Computed values

r²SCAN run on Hf2Au3 in P4/nmm finished: energy above hull = 0.0 meV/atom, cohesive energy = 5.20 eV/atom, states at Fermi level = 0.29 per eV per atom, unenhanced Sommerfeld coefficient = 3.40 mJ/(mol K²), density = 16.82 g/cm³, formation energy with spin-orbit coupling = -0.636 eV/atom
r²SCAN run on LaCu3Al2 in Cmmm, no. 65 finished: energy above hull = 0.0 meV/atom, cohesive energy = 4.20 eV/atom, states at Fermi level = 0.42 per eV per atom, unenhanced Sommerfeld coefficient = 5.88 mJ/(mol K²), density = 6.30 g/cm³
r²SCAN run on Y3CoIn3Sn2 in P-62m, no. 189 finished: energy above hull = 24 meV/atom, cohesive energy = 4.01 eV/atom, states at Fermi level = 0.27 per eV per atom, unenhanced Sommerfeld coefficient = 5.67 mJ/(mol K²), density = 7.04 g/cm³, formation energy with spin-orbit coupling = -0.593 eV/atom
r²SCAN run on Nb3Mn2Fe in P4/mmm, no. 123 finished: energy above hull = 81 meV/atom, cohesive energy = 5.03 eV/atom, states at Fermi level = 0.62 per eV per atom, unenhanced Sommerfeld coefficient = 8.76 mJ/(mol K²), density = 8.60 g/cm³
r²SCAN run on Ba5Ga2Bi in I4/mcm, no. 140 finished: energy above hull = 0.0 meV/atom, cohesive energy = 2.91 eV/atom, states at Fermi level = 0.45 per eV per atom, unenhanced Sommerfeld coefficient = 8.48 mJ/(mol K²), density = 5.17 g/cm³, formation energy with spin-orbit coupling = -0.631 eV/atom
r²SCAN run on Zr4RhPd in Cmmm, no. 65 finished: energy above hull = 0.0 meV/atom, cohesive energy = 5.93 eV/atom, states at Fermi level = 0.64 per eV per atom, unenhanced Sommerfeld coefficient = 9.06 mJ/(mol K²), density = 8.09 g/cm³
r²SCAN run on MgPdPtAu in Pmmm, no. 47 finished: energy above hull = 29 meV/atom, cohesive energy = 4.28 eV/atom, states at Fermi level = 0.51 per eV per atom, unenhanced Sommerfeld coefficient = 4.80 mJ/(mol K²), density = 13.75 g/cm³, formation energy with spin-orbit coupling = -0.544 eV/atom
r²SCAN+rVV10 run on NiIrSb6 in C2/m finished: energy above hull = 36 meV/atom, cohesive energy = 3.89 eV/atom, states at Fermi level = 0.39 per eV per atom, unenhanced Sommerfeld coefficient = 7.28 mJ/(mol K²), density = 8.29 g/cm³, formation energy with spin-orbit coupling = -0.228 eV/atom
r²SCAN run on La3CoGa10 in Pmmm finished: energy above hull = 2 meV/atom, cohesive energy = 3.82 eV/atom, states at Fermi level = 0.33 per eV per atom, unenhanced Sommerfeld coefficient = 11.1 mJ/(mol K²), density = 6.83 g/cm³
r²SCAN+rVV10 run on RuIrBi6 in C2/m, no. 12 finished: energy above hull = 68 meV/atom, cohesive energy = 3.66 eV/atom, states at Fermi level = 0.89 per eV per atom, unenhanced Sommerfeld coefficient = 16.72 mJ/(mol K²), density = 11.36 g/cm³, formation energy with spin-orbit coupling = 0.086 eV/atom
r²SCAN run on Mg2Ag7Sn2Sb in Cmmm, no. 65 finished: energy above hull = 137 meV/atom, cohesive energy = 2.71 eV/atom, states at Fermi level = 0.31 per eV per atom, unenhanced Sommerfeld coefficient = 8.9 mJ/(mol K²), density = 7.96 g/cm³, formation energy with spin-orbit coupling = 0.009 eV/atom
r²SCAN run on ZnInF6 in R-3 finished: energy above hull = 79 meV/atom, cohesive energy = 3.44 eV/atom, states at Fermi level = 0.24 per eV per atom, unenhanced Sommerfeld coefficient = 4.48 mJ/(mol K²), density = 4.67 g/cm³
r²SCAN run on HfZn11Al in C2/m finished: energy above hull = 29 meV/atom, cohesive energy = 2.10 eV/atom, states at Fermi level = 0.22 per eV per atom, unenhanced Sommerfeld coefficient = 6.6 mJ/(mol K²), density = 8.07 g/cm³, formation energy with spin-orbit coupling = -0.088 eV/atom
r²SCAN run on YRuAl in Pbcm, no. 57 finished: energy above hull = 19 meV/atom, cohesive energy = 5.25 eV/atom, states at Fermi level = 0.64 per eV per atom, unenhanced Sommerfeld coefficient = 4.56 mJ/(mol K²), density = 6.17 g/cm³
r²SCAN run on Ti2Ni9In in P4/mmm finished: energy above hull = 18 meV/atom, cohesive energy = 4.80 eV/atom, states at Fermi level = 0.49 per eV per atom, unenhanced Sommerfeld coefficient = 13.8 mJ/(mol K²), density = 8.68 g/cm³
r²SCAN run on HfMnP in P-62m, no. 189 finished: energy above hull = 39 meV/atom, cohesive energy = 5.33 eV/atom, states at Fermi level = 0.43 per eV per atom, unenhanced Sommerfeld coefficient = 3.00 mJ/(mol K²), density = 10.13 g/cm³, formation energy with spin-orbit coupling = -1.005 eV/atom
r²SCAN run on Ca3PdN in Pmma, no. 51 finished: energy above hull = 115 meV/atom, cohesive energy = 3.72 eV/atom, states at Fermi level = 0.29 per eV per atom, unenhanced Sommerfeld coefficient = 3.40 mJ/(mol K²), density = 3.65 g/cm³
r²SCAN run on SrLa2Pd2 in P4/mbm finished: energy above hull = 84 meV/atom, cohesive energy = 4.16 eV/atom, states at Fermi level = 0.80 per eV per atom, unenhanced Sommerfeld coefficient = 9.45 mJ/(mol K²), density = 6.77 g/cm³
r²SCAN run on CaYPd5Si2 in P4/mmm, no. 123 finished: energy above hull = 43 meV/atom, cohesive energy = 4.86 eV/atom, states at Fermi level = 0.48 per eV per atom, unenhanced Sommerfeld coefficient = 10.26 mJ/(mol K²), density = 7.75 g/cm³
r²SCAN run on Fe4B3 in C2/c, no. 15 finished: energy above hull = 36 meV/atom, cohesive energy = 5.54 eV/atom, states at Fermi level = 0.47 per eV per atom, unenhanced Sommerfeld coefficient = 7.77 mJ/(mol K²), density = 7.02 g/cm³
r²SCAN run on MnAu6Zn2 in C2/m, no. 12 finished: energy above hull = 58 meV/atom, cohesive energy = 3.13 eV/atom, states at Fermi level = 0.26 per eV per atom, unenhanced Sommerfeld coefficient = 5.58 mJ/(mol K²), density = 14.99 g/cm³, formation energy with spin-orbit coupling = -0.166 eV/atom
r²SCAN+rVV10 run on Rb2Np2PuSe6 in C2/m, no. 12 finished: energy above hull = 7 meV/atom, cohesive energy = 4.61 eV/atom, states at Fermi level = 0.25 per eV per atom, unenhanced Sommerfeld coefficient = 6.6 mJ/(mol K²), density = 6.09 g/cm³
r²SCAN run on NbIrP in Pnma, no. 62 finished: energy above hull = 71 meV/atom, cohesive energy = 6.48 eV/atom, states at Fermi level = 0.32 per eV per atom, unenhanced Sommerfeld coefficient = 2.28 mJ/(mol K²), density = 12.13 g/cm³, formation energy with spin-orbit coupling = -0.821 eV/atom
r²SCAN run on Sr2NiRuZn6 in R-3m, no. 166 finished: energy above hull = 4 meV/atom, cohesive energy = 2.56 eV/atom, states at Fermi level = 0.39 per eV per atom, unenhanced Sommerfeld coefficient = 9.1 mJ/(mol K²), density = 5.98 g/cm³